Calculated properties

## CrSbTi (Pnma)
DFT (PBEsol) results
unit cell volume (Z = 4): 202.5 Å³

## yttrium disilicide (P6/mmm)
r2SCAN meta-GGA results
unit cell volume: 57.43 Å³
number of formula units Z: 1

## Mg$_{3}$Rh$_{4}$Ti (P4/mmm)
HSE06 hybrid DFT results
unit cell volume (8 atoms): 115.9 Å³

## ordered AlAs$_{0.5}$Sb$_{0.5}$ (P4/mmm)
TPSS results
unit cell volume: 84.52 Å³
number of atoms in the cell: 4

## Al2IBr (C2/m)
r²SCAN+D3(BJ) results
unit cell volume (16 atoms): 575.5 Å³

## Ag$_{4}$Al$_{8}$IrNi$_{2}$Pt (Fmm2)
r2SCAN meta-GGA results
unit cell volume: 960.1 Å³
number of atoms in the cell: 64
volume per atom: 15.00 Å³

## AgAlF$_{6}$In$_{2}$ (Fm-3m)
LAK results
unit cell volume (40 atoms): 627.9 Å³
volume per atom: 15.70 Å³

## Bi$_{2}$C (P2/m)
HSE06+D3 results
unit cell volume (24 atoms): 607.9 Å³

## Ta2W2VC5 (I4/mmm)
PET-OMAD-S (machine-learned potential) results
unit cell volume (Z = 2): 206.2 Å³

## barium metaniobate (C2/m)
SOGGA results
unit cell volume: 276.1 Å³
number of atoms in the cell: 18

## ordered Si$_{0.5}$Sn$_{0.5}$ (I2$_{1}$2$_{1}$2$_{1}$)
PET-OMAD-S (machine-learned potential) results
unit cell volume (16 atoms): 425.2 Å³

## molybdenum mononitride (P6$_{3}$/mmc)
rev-vdW-DF2 results
unit cell volume: 79.93 Å³
number of atoms in the cell: 8